{"formula": "PrNHCl", "sg": "Pnma", "xc": "BSE on r2SCAN", "nitrogen K-edge XANES linear dichroic signal [Mb]": 1.94, "E_CBM − E_peak for the first N K-edge XANES peak (BSE) [eV]": 0.0}